According to PBEsol, monteponite (CdO) ((110)-plane biaxial strain: -0.75%) has a softest optical mode frequency at q = 0 (negative if unstable) of 248.2 cm-1.
At the r²SCAN level, La3AgO6 (space group No. 10) shows a first-order pressure coefficient of the electronic gap of 20.9 meV/GPa, a calculated volumetric deformation potential of the energy gap of -2.37 eV, a calculated rate of change of the minimum vertical gap with the natural logarithm of volume of -2.47 eV and an inverse volume compressibility of 113 GPa.
According to HSE06, GeSi8As7 (space group No. 10) has a calculated electronic band gap of 0.94 eV.
At the r2SCAN+U level, Sr6Ni5O15 (space group No. 155) (evaluated at temperature T = 300 K) shows a force from third-order IFCs as % of that from second-order IFCs at classical thermal displacements of 14, a percent 4-phonon contribution to τ⁻¹ of heat-carrying phonons of 12 and a coherences' conductivity κ_C as a percentage of total lattice thermal conductivity of 25.
At the r²SCAN level, Ir2Ga3 (space group P-3m1) shows a G of 57.1 GPa, a tensile modulus of 156 GPa, a Poisson ratio of 0.36, a volumetric mass density of 12.5 g/cc, an inverse volume compressibility of 187 GPa and a universal anisotropy index A^U of 0.58.
At the HSE06 level, Cs3SnPSe7 (space group No. 2) shows a calculated minimum direct band gap of 2.48 eV, a calculated energy gap including spin-orbit interaction of 2.42 eV and a calculated spin-orbit-corrected direct band-gap energy of 2.46 eV. Measurements on it find a band gap of 2.09 eV (triclinic).
At the HSE06 level, CsAmMo2O8 (space group No. 49) shows a calculated minimum direct band gap of 3.35 eV.
According to r2SCAN+rVV10, PbThI6 (space group No. 163) has a lattice vibrational free energy at 50 K of 9 meV per atom, a lattice vibrational free energy at 100 K of -3 meV per atom, a lattice vibrational free energy at 200 K of -44 meV per atom, a lattice vibrational free energy at 298 K of -98 meV per atom, a lattice vibrational free energy at 600 K of -305 meV per atom and a lattice vibrational free energy at 1000 K of -641 meV per atom.
According to r2SCAN+rVV10 shifted to the HSE06 gap, Na2SrPbBr6 (space group No. 146) has a lowest photon energy with direct absorption coefficient α_dir ≥ 1 μm⁻¹ of 4.83 eV, a calculated absorption onset energy minus bandgap of 0.05 eV, a lowest photon energy with direct absorption coefficient α_dir ≥ 10 μm⁻¹ of 5.01 eV, an absorption coefficient at 589 nm from direct transitions of 0.00 per μm and a theoretical maximum power conversion efficiency of a 0.5 μm thick solar cell from direct absorption of 0.0 %.
According to HSE06, BaLa2RuO6 (space group No. 148) has a calculated ε(lowest unoccupied) − ε(highest occupied) of 2.109 eV and a maximum local spin moment of 1.416 μ_B.
According to r2SCAN+rVV10, C10H18MnN2O8 (space group No. 14) has a hull distance of 182 meV per atom, a cohesive energy (E_coh) of 4.53 eV per atom and a volumetric mass density of 1.60 g/cc.
At the r²SCAN level, the (010) surface of FeIr4Rh3 (space group C2/m) (4.0 Å film) (remark: doubtful) shows a density of states within about 0.2 eV of the Fermi energy of 0.865 states/eV per atom, a spin polarization near the Fermi level of 6.10 % and a maximum local spin moment of 3.330 μ_B.
According to HSE06, Ag2SbTe2 (space group P-1) has a calculated minimum direct band gap of 0.48 eV, a calculated energy gap including spin-orbit interaction of 0.25 eV and a calculated spin-orbit-corrected direct band-gap energy of 0.40 eV.
At the r²SCAN level, Tb3ReB7 (space group No. 63) shows a Re ε_r at 633 nm wavelength of 8.5 and an imaginary permittivity ε″ at 633 nm of 13.
At the r²SCAN level, Y3IrPd2Al3 (space group No. 189) shows a hyperbolic spectral bandwidth Δ(ħω) of 0.00 eV and an average interband dielectric loss factor ε″ over the 800–2500 nm band of 39.
According to r²SCAN, NiIr2Zn (space group No. 12) has a calculated energy gap including spin-orbit interaction of 0.00 eV.
According to HSE06, ordered PbCdS0.5Se1.5 (space group No. 6) has a calculated electronic band gap of 0.97 eV.
At the r²SCAN level, Mg2AgIn (space group No. 123) shows an ε_2^inter(3 eV) of 6.4 and an ε_2^inter(5 eV) of 1.7.
According to r²SCAN, TiMnCo (space group No. 74) has a Mn quadrupolar coupling constant C_Q (absolute value) of 39.3 MHz, a highest NQR transition frequency for Mn of 11.7 MHz, a V_zz(Co) of -6.57 ×10²¹ V/m², an electric field gradient asymmetry η at the cobalt nucleus of 0.52, a Co quadrupolar coupling constant C_Q (absolute value) of 66.7 MHz and a highest NQR transition frequency for Co of 13.9 MHz.
According to r²SCAN, ordered Cs0.5Na0.5AcO2 (space group No. 63) has a Na quadrupolar coupling constant C_Q (absolute value) of 4.60 MHz, a highest NQR transition frequency for Na of 2.45 MHz, a V_zz(Ac) of 22.8 ×10²¹ V/m² and an electric field gradient asymmetry η at the actinium nucleus of 0.47.
According to r²SCAN, K3Pd2H4 (space group No. 63) has a volume of 18.0 Å3/atom.
At the r2SCAN with HSE06 band edges level, interstitial Na in tetragonal BaTiO3 (space group P4mm) (in the growth that favours it most) (remark: By its imaginary polar vibration the perfect crystal would distort at 0 K, and these numbers are for the undistorted form) shows an E_f(q = 0, E_F = E_VBM) of 3.24 eV.
According to r²SCAN, C interstitial migration in bixbyite Y2O3 (space group No. 206) (q=+4) has a 3D migration barrier of 2.04 eV.
At the r²SCAN level, NaBrF4 (space group No. 140) shows an E_f of -1.68 eV per atom.